rhombohedral GaAl2B2Sb5 (space group R3m) / PET-MAD-S 1.6 (machine-learned potential) / single-crystal elastic constant C44: 34.28 GPa / Poisson's ratio (Voigt–Reuss–Hill average): 0.246 / Vickers hardness HV from an empirical formula: 5.842 GPa / longitudinal wave velocity of the polycrystalline aggregate: 4.750 km s⁻¹ / isotropic aggregate VS: 2.757 km s⁻¹ / Debye temperature ΘD from the average sound velocity: 313.2 K
trigonal Hf(HPO3)2 (space group P-3) / r2SCAN+rVV10 shifted to the HSE06 gap / refractive index at 589 nm (E ⊥ c): 1.72 / c-axis refractive index at 589 nm: 1.66
cubic scandium(III) oxide, scandium vacancy / r2SCAN / metastable trap level Et − Ev (-1/0): 1.21 eV / metastable trap level Et − Ev (-2/-1): 0.92 eV / metastable trap level Et − Ev (-3/-2): 0.76 eV
tetragonal Cu2CoBr4 (space group I-42m) / r2SCAN+U+rVV10 / hole eff. mass (ab plane): 3.9 m0 / effective hole mass along the crystallographic c axis: 8.2 m0
tetragonal CaIrPtSi2 (space group P4/nmm) / r2SCAN / V/N: 17.0 Å³/atom
orthorhombic Cr2Ni5Ir (space group Pbam) / r2SCAN / μ_Cr: 2.51 Bohr magnetons / μ_Ir: -0.49 Bohr magnetons
tetragonal ordered Mg0.25Zn0.75Se (102) surface (space group I-42m) / r2SCAN+rVV10 / VBM depth below vacuum: 6.11 eV
rhombohedral Dy6SbO12 (space group R-3) / r2SCAN / V/N: 13.5 Å³/atom
Cs6AuI2Br3 (space group C2/m) / r2SCAN+rVV10 / m*h,b: 2.9 m0 / effective hole mass along the crystallographic c axis: 39 m0
barium oxide (100) with a Ba3P2O8(0001) overlayer / r2SCAN+rVV10 / work of separation (WoS): 0.45 J m⁻² / shortest nearest-neighbour distance across the interface: 2.61 Å / interfacial dipole energy: -0.66 eV
monoclinic Ag3NiF6 (space group P21/c) / r2SCAN+U / V/N: 13.4 Å³/atom
RbTl2CuCl5 (space group I422) / r2SCAN+U+rVV10 / Cu spin moment magnitude (with SOC): 0.54 Bohr magnetons
cubic Ti2CoSi (space group F-43m), on the lattice of Ti2CoGa / HSE06 (remark: doubtful) / maximum local spin moment: 1.751 Bohr magnetons
rhombohedral La2Pd6Si (space group R-3m) / r2SCAN / g(EF): 0.39 per eV per atom
monoclinic VSbS4 (space group C2/m) / r2SCAN+rVV10 / modulus of elasticity in shear: 26.5 GPa / Young's modulus: 64.8 GPa / Poisson's ratio σ: 0.22 / mass per unit volume: 3.94 g cm⁻³ / bulk modulus of elasticity: 27.0 GPa / universal elastic anisotropy (AU): 5.6
monoclinic LiCu3Ti2O6 (space group C2/m) / r2SCAN / mass per unit volume: 4.88 g cm⁻³ / energy relative to the most stable decomposition products: -6 meV/atom / cohesive energy Ec: 5.47 eV per atom
orthorhombic Sr3IrIn (space group Pmmn) / r2SCAN / 44 component of the elastic stiffness tensor in Voigt notation: 2.9 GPa / 55 component of the elastic stiffness tensor in Voigt notation: 17.6 GPa / 66 component of the elastic stiffness tensor in Voigt notation: 13.4 GPa
hexagonal Mg3La3IrPd2 (space group P-62m) / HISS+SOC / computed bandgap: 0.00 eV
monoclinic LiLa3Ti4O12 (100) surface (space group Cm) / r2SCAN+rVV10 / surface energy γ: 1.43 J m⁻²
monoclinic Fe8Co2Cu (space group C2/m) / r2SCAN / maximum local magnetic moment: 2.89 Bohr magnetons / saturation magnetization: 2.31 T / absolute spin polarisation at the Fermi level: 49 % / min(E_non-FM) − EFM: 88 meV per magnetic atom
orthorhombic silver(I) sulfide (space group Cmcm) / HSE06 / computed smallest valence-to-conduction band separation at the same k-point: 1.87 eV / bandgap calculated with spin–orbit coupling (SOC): 1.86 eV / mass per unit volume: 6.11 g cm⁻³ [experimental value: Ag2S (P21/c): band gap 0.92 eV; Ag2S (argentite): density 7.04 g/cm³ (given as specific gravity, natural mineral); Ag2S (monoclinic, P21/c): band gap 1.0 eV]
hexagonal ordered TiZnGa0.5Al0.5 (space group P-6m2) / r2SCAN / unscreened Drude plasma frequency ħω_p: 2.78 eV / minimum Drude plasma frequency over polarization directions: 2.09 eV / lowest plasmon energy: 15.78 eV / solar energy absorption of an opaque layer: 49 % / light transmittance τv of a 10 nm layer: 33 % / hyperbolic bandwidth: 0.00 eV
tetragonal ZnInGaTe4 (space group I-4) / r2SCAN+rVV10 and r2SCAN / 16 component of the elastic stiffness tensor in Voigt notation: 0.8 GPa
rhombohedral K2AmTe3O12 (space group R-3m) / r2SCAN / energy above the hull (EAH): 0.0 meV/atom / cohesive energy Ec: 4.09 eV per atom / mass per unit volume: 5.14 g cm⁻³ / DFT+SOC formation energy: -1.607 eV per atom